Calculated properties

Compound	Space group	Theory	K/μ	Speed of longitudinal sound waves [km/s]	Transverse sound velocity [km/s]	Average speed of sound [km/s]	Debye temperature θ_D [K]	Theoretical minimum κ_L [W/m·K]
AgRhGeS4	#74	r2SCAN	2.42	5.35	2.76	3.09	346	0.86
SrMnSbO6	#149	r2SCAN+U	3.17	5.46	2.57	2.90	361	1.0